Computed values

At the r²SCAN level, Sc2Nb4Ga3C3 [C2/c] shows a distance to the convex hull of 0.0 meV per atom, a cohesive energy per atom of 6.12 eV/atom, an electronic DOS g(E_F) of 0.55 per eV per atom, a Sommerfeld parameter γ from the bare DOS at E_F of 15.6 mJ/(mol K²) and a ρ of 6.46 g/cm³.
At the r²SCAN level, Ba2Pt4CuIn3 [P-4m2] shows a distance to the convex hull of 69 meV per atom, a cohesive energy per atom of 4.45 eV/atom, an electronic DOS g(E_F) of 0.48 per eV per atom, a Sommerfeld parameter γ from the bare DOS at E_F of 11.2 mJ/(mol K²), a ρ of 10.36 g/cm³ and a spin-orbit-corrected formation energy per atom of -0.625 eV/atom.
At the a learned potential, quasi-harmonic to first order, at constant pressure, without any electrons' part, on a structure that the potential relaxed and DFT didn't level, Hf3W2Tc4Zn [P4/mmm] shows a heat capacity at constant pressure at 300 K by a learned potential of 238 J/(mol K).
According to r²SCAN+rVV10, Sr4SbAs [P4/mmm] has a distance to the convex hull of 107 meV per atom, a cohesive energy per atom of 3.30 eV/atom, an electronic DOS g(E_F) of 0.44 per eV per atom, a Sommerfeld parameter γ from the bare DOS at E_F of 6.18 mJ/(mol K²), a ρ of 4.16 g/cm³ and a spin-orbit-corrected formation energy per atom of -1.029 eV/atom.
At the r²SCAN level, La2Rh4Ge3Sb [P-4m2] shows a distance to the convex hull of 57 meV per atom, a cohesive energy per atom of 5.30 eV/atom, an electronic DOS g(E_F) of 0.48 per eV per atom, a Sommerfeld parameter γ from the bare DOS at E_F of 11.2 mJ/(mol K²), a ρ of 8.83 g/cm³ and a spin-orbit-corrected formation energy per atom of -0.922 eV/atom.
According to r²SCAN+rVV10, harmonic, at constant volume, ZrSnF6 [P2/c] (element: Sn) has a harmonic heat capacity at 298 K by r2SCAN of 171.2 J/(mol K).
According to r²SCAN, Ta5Ge3 [P63/mcm] has a distance to the convex hull of 100 meV per atom, a cohesive energy per atom of 6.75 eV/atom, an electronic DOS g(E_F) of 0.66 per eV per atom, a Sommerfeld parameter γ from the bare DOS at E_F of 12.48 mJ/(mol K²), a ρ of 14.04 g/cm³ and a spin-orbit-corrected formation energy per atom of -0.338 eV/atom.
At the r²SCAN level, PtIn2 alloyed with Au at 1 of 7 Pt positions and Pb at 6 of 14 In positions shows a relative volume change upon formation from the pure elements of -1.12 %, a formation energy of -0.406 eV/atom and an energy relative to competing phases of 0.019 eV/atom.
According to r²SCAN, BaAuGa3 [I4mm] has a distance to the convex hull of 14 meV per atom, a cohesive energy per atom of 3.38 eV/atom, an electronic DOS g(E_F) of 0.40 per eV per atom, a Sommerfeld parameter γ from the bare DOS at E_F of 4.70 mJ/(mol K²), a ρ of 7.98 g/cm³ and a spin-orbit-corrected formation energy per atom of -0.591 eV/atom.
At the r²SCAN level, D022 CrNi3 shows a distance to the convex hull of 20 meV per atom, a cohesive energy per atom of 4.34 eV/atom, an electronic DOS g(E_F) of 1.00 per eV per atom, a Sommerfeld parameter γ from the bare DOS at E_F of 9.44 mJ/(mol K²) and a ρ of 8.67 g/cm³.
According to r²SCAN, Hf2MnCo3 [R-3m] has a distance to the convex hull of 72 meV per atom, a cohesive energy per atom of 5.31 eV/atom, an electronic DOS g(E_F) of 0.58 per eV per atom, a Sommerfeld parameter γ from the bare DOS at E_F of 8.16 mJ/(mol K²), a ρ of 11.6 g/cm³ and a spin-orbit-corrected formation energy per atom of -0.296 eV/atom.
At the PBEsol+DMFT level, ReCoSi [P-62m] shows an electronic specific-heat coefficient γ of 6.498 mJ/(mol K²).